Calculated properties

## potassium lithium zirconium oxide KLi<sub>6</sub>ZrO<sub>6</sub> [R-3m, rhombohedral]
r²SCAN results
V<sub>zz</sub> at the O nucleus: 1.20 ×10²¹ V/m²
(V<sub>xx</sub> − V<sub>yy</sub>)/V<sub>zz</sub> at the O site: 0.32
unsigned quadrupole coupling constant (QCC) of O: 0.740 MHz
highest ν<sub>NQR</sub>(O): 0.218 MHz

## strontium bismuth iodide Sr<sub>2</sub>BiI [R-3m, rhombohedral]
MACE-MPA-0 (machine-learned potential) results
formation energy: -1.30 eV atom⁻¹

## Ag<sub>2</sub>CdGeTe<sub>4</sub> [I-4, tetragonal]
r2SCAN+rVV10 results
largest eigenvalue of κ<sub>lat</sub> (r2SCAN, phonon BTE, T = 300 K): 0.84 W/mK

## FeTe (iron telluride) [Cmme, orthorhombic]
r2SCAN+rVV10 results
slope of ω(P) for the highest-energy phonon: 5.2 cm-1/GPa
Grueneisen coefficient of the highest-lying vibrational mode: 0.45
lowest mode Grüneisen constant from 50 cm-1 upwards: 0.3
bulk modulus B: 22 GPa